Computed values

crystal	symmetry	functional	remark	net moment [μB/formula unit]
lanthanum iodide (LaI3)	Fddd, orthorhombic	r2SCAN	-	0.00
Gd5NiBi3	P63/mcm, hexagonal	PBE+U	another spin order may be lower	38.23
PrAu2Cd	Fm-3m, cubic	r2SCAN	not the ground state; doubtful: the cells may be in different spin or electronic states, so their differences needn't come from the stated change	2.47
MgP2TiS6	C2, monoclinic	HSE06	not the ground state	2.0
Fe2Ni	P-3m1, trigonal	LDA (VWN)	-	5.16
Cs2KCrF6	Fm-3m, cubic	LDA (VWN)	-	3.0
rubidium copper trichloride (RbCuCl3)	P21/c, monoclinic	r2SCAN+rVV10	-	0.00
Mn2AsCl	P4mm, tetragonal	HSEsol	-	0.00
double perovskite Ba2CoWO6	-	LDA	other calculations of this phase find no net moment	3.0
NaV2S2O	P4/mmm, tetragonal	HSE06	-	0.00
FeSe2	Pa-3	r2SCAN	-	0.00
AgH2F3	C2/c	r2SCAN	-	0.00